Ba2MnIrO6 (Fm-3m) was studied in r2SCAN+U, where its maximum oxygen nuclear quadrupole resonance (NQR) frequency equals 1.65 MHz. double perovskite LiBa2ReO6 was studied in r2SCAN meta-GGA, where its maximum oxygen nuclear quadrupole resonance (NQR) frequency equals 0.183 MHz. Within r2SCAN meta-GGA, TaVIrPt (Pmmm) is found to have a maximum tantalum nuclear quadrupole resonance (NQR) frequency of 67.6 MHz and a principal EFG component V_zz at the V site of 0.42 ×10²¹ V/m². Within r2SCAN meta-GGA, Sr2ScSnO6 (Fm-3m) is found to have a maximum oxygen nuclear quadrupole resonance (NQR) frequency of 0.232 MHz. Cs2KMoBr6 (Fm-3m) was studied in r2SCAN+U+rVV10, where its maximum bromine nuclear quadrupole resonance (NQR) frequency equals 81.7 MHz. Within r2SCAN meta-GGA, Rb2CdPuO6 (Fm-3m) is found to have a maximum oxygen nuclear quadrupole resonance (NQR) frequency of 1.61 MHz.